Simulation summary

| compound | symmetry | case | method | remark | result |
|---|---|---|---|---|---|
| MnNaRbBr4 | P21/m, No. 11 | - | r²SCAN+U+rVV10 | - | VB1–VB2 splitting in the spin channel of the VBM 0.34 eV |
| amorphous Ta57Ti43 oxide | - | - | r²SCAN+rVV10 | a learned potential made the glass; this method failed its lab check; its conductivities tend to be low | Allen–Feldman thermal conductivity κAF at 300 K 0.800 W/m·K; thermal diffusivity coefficient at 300 K 0.339 mm²/s |
| In2Au4CaBa | R-3m, No. 166 | - | DFT-r2SCAN | - | free-carrier plasma energy without interband screening 5.51 eV; lowest principal unscreened plasma frequency 2.98 eV; lowest plasmon excitation energy 8.39 eV; negative of the ratio of the real to the imaginary part of the permittivity at 633 nm 1.2; opaque-surface solar absorptance α_sol 32 %; visible light transmission (VLT) through a 10 nm film 47 % |
| Ta4BaC6 | P4/mmm, No. 123 | using the BaTa4O6 cell parameters | SevenNet-0 (machine-learned potential) | - | G_VRH 65.39 GPa; Young's modulus (Voigt–Reuss–Hill average) 182.7 GPa; C11 603.6 GPa; C12 132.3 GPa; C13 205.3 GPa; C33 390.9 GPa |
| ZnAu2Cs | R-3m, No. 166 | (10-14) surface | DFT-r2SCAN | - | surface energy 0.42 J m-2 |
| C10H15N5O6PbS2 | P-1 | - | r²SCAN+rVV10 | - | energy above hull (E_hull) 166 meV/atom; atomisation energy per atom 4.61 eV/atom; calculated density 2.42 g/cc; ΔEf with SOC -0.436 eV/atom |
| BaLa2WO7 | P21/c | - | DFT-r2SCAN | - | Fröhlich coupling constant α for electrons 5.42; polaron binding energy E_pol (electron) 357 meV; mean LO phonon frequency ωLO 61 meV |
| HfCo2ZnO6 | C2/m, No. 12 | - | r²SCAN+U | - | calculated smallest direct gap 1.38 eV |
| La2Ir2Ga3 | C2/m | - | DFT-r2SCAN | - | ωp 4.05 eV; RMS Fermi velocity 4.90 ×10⁵ m/s; resistivity–mean free path product (ρλ) 15.7 ×10⁻¹⁶ Ω m²; smallest intraband plasma frequency 3.17 eV; largest principal plasma frequency 4.61 eV; ρλ product along the best axis 12.9 ×10⁻¹⁶ Ω m² |
| CuAg3I4 | I-42m, No. 121 | - | r²SCAN+rVV10 | - | Ag c-axis RMS displacement at 298 K 0.249 Å; rms displacement of Ag perpendicular to c at 298 K 0.248 Å; Cu c-axis RMS displacement at 298 K 0.204 Å; rms displacement of Cu perpendicular to c at 298 K 0.208 Å; I c-axis RMS displacement at 298 K 0.193 Å; rms displacement of I perpendicular to c at 298 K 0.192 Å |
| Sn4Ba7Sb3O21 | R-3m, No. 166 | - | r²SCAN+rVV10 | - | atomic volume 14.5 Å³ per atom |
| IrIn2O6 | Pnnm, No. 58 | 600 K | DFT-r2SCAN | - | lattice thermal conductivity along the a axis 2.0 W/m·K; b-direction phonon thermal conductivity kph 3.6 W/m·K; lattice thermal conductivity along [001] 3.0 W/m·K |
| FeB-type manganese monoboride | - | - | r²SCAN+rVV10 | - | compression modulus 277 GPa |
| PtPdSe4 | P2/m, No. 10 | - | r²SCAN+rVV10 | - | elastic modulus c11 42.3 GPa; elastic modulus c12 37.5 GPa; elastic modulus c13 36.4 GPa; elastic modulus c22 171 GPa; elastic modulus c23 57.6 GPa; elastic modulus c33 166 GPa |
| InPd6Ba2Si | R-3m, No. 166 | - | DFT-r2SCAN | - | free-carrier plasma energy without interband screening 2.06 eV; lowest principal unscreened plasma frequency 1.66 eV; lowest plasmon excitation energy 18.80 eV; negative of the ratio of the real to the imaginary part of the permittivity at 633 nm 0.06; opaque-surface solar absorptance α_sol 44 %; visible light transmission (VLT) through a 10 nm film 29 % |
| Al2TeSe2 | I41md | - | DFT-r2SCAN | - | compression modulus 27 GPa |